Simulation summary

Re3Mo (P6_3/mmc) by GGA-PBEsol => unit cell volume (Z = 2) 118.3 Å³
Pt4VMnZr2 (Cmmm) by r²SCAN => unit cell volume 263.6 Å³, number of formula units Z 2, volume per atom 16.47 Å³
rhombohedral barium titanate (R3m) by SevenNet-0 (machine-learned potential) => unit cell volume (hexagonal axes, Z = 3) 203.1 Å³, volume per atom 13.54 Å³
Ti6O2N (P4_2/mnm) by r²SCAN => unit cell volume (Z = 2) 220.1 Å³
ZnSnO2 (P4/nmm) by LDA => unit cell volume (8 atoms) 113.6 Å³
LaTa5N4 (C2/m) by r²SCAN => unit cell volume (Z = 2) 276.6 Å³
Cu2Pt3Fe2 (C2/m) by HSE06 => unit cell volume 192.9 Å³, number of formula units Z 2
NpTl2Br6 (P-31m) by r2SCAN+rVV10 => unit cell volume (Z = 1) 347.9 Å³
fluorite-type Sn2Pt by r2SCAN+SOC => unit cell volume (12 atoms) 271.4 Å³
strontium iodide (SrI2) (Pnma) by r2SCAN+rVV10 => unit cell volume (Z = 4) 507.6 Å³
NbTaB3 (Amm2) by GGA-PBEsol => unit cell volume (20 atoms) 197.5 Å³
Ga8PAs7 (Cm) by revPBE => unit cell volume 771.3 Å³, number of formula units Z 2